Simulation summary

At the HSE06 level, orthorhombic CaAg (Cmcm) shows a volume of the conventional unit cell (Z = 4) of 222.1 Å³ and a volume per atom of 27.76 Å³.
According to r²SCAN+rVV10, RbBF4 (I41/amd) has a volume of the conventional unit cell of 343.2 Å³ and a number of formula units Z of 4.
According to PET-OMAD-S (machine-learned potential), TaTi3Si4 (Pmmm) has a volume of the conventional unit cell (Z = 1) of 116.5 Å³.
According to r²SCAN, orthorhombic NiPt5Cu6 (Immm) has a volume of the conventional unit cell of 315.6 Å³ and a number of atoms in the cell of 24.
According to PBEsol, Lu2PtAg (P4/mmm) has a volume of the conventional unit cell (4 atoms) of 81.52 Å³.
At the PBEsol level, InGaSb2 (P3m1) shows a volume of the conventional unit cell of 126.3 Å³ and a number of formula units Z of 1.
According to LDA, Pt2Si (I4/mmm) has a volume of the conventional unit cell (Z = 2) of 90.26 Å³.
According to r²SCAN, triclinic RbCO2N6 (P-1) has a volume of the conventional unit cell (20 atoms) of 283.6 Å³ and a volume per atom of 14.18 Å³.
According to rev-vdW-DF2, trigonal CdGeSb2Te5 (P3m1) has a volume of the conventional unit cell of 272.9 Å³, a number of atoms in the cell of 9 and a volume per atom of 30.32 Å³.
According to r²SCAN, monoclinic Y5N4 (C2/m) has a volume of the conventional unit cell (Z = 12) of 1797 Å³.
At the PBE level, MgMn5Ir2 (Amm2) (remark: doubtful) shows a volume of the conventional unit cell (Z = 2) of 213.4 Å³.
At the r²SCAN level, rhombohedral In2GeS (R-3m) shows a volume of the conventional unit cell (hexagonal axes, 12 atoms) of 270.1 Å³.
According to PBEsol, tetragonal Cs2SnBr2I4 (I4/mmm) has a volume of the conventional unit cell of 731.5 Å³ and a number of atoms in the cell of 18.
At the HSE06 level, rhombohedral Ti2BTe (R-3m) shows a volume of the conventional unit cell (hexagonal axes) of 191.6 Å³ and a number of atoms in the cell of 12.
At the AM05 level, tetragonal ordered Hf0.5Ti0.5N (P4/mmm) shows a volume of the conventional unit cell of 41.83 Å³ and a number of atoms in the cell of 4.
According to MACE-MPA-0 (machine-learned potential), LiIrSe2 (P-3m1) has a volume of the conventional unit cell of 75.29 Å³ and a number of formula units Z of 1.